Simulation summary

- Cu5AuAs2 (I4/mmm): DFT (PBEsol) (remark: doubtful: the cell and its end members may not have kept one structure) alloy formation enthalpy from the Pm-3m parent compounds Cu3As and Au3As -4.740 meV per atom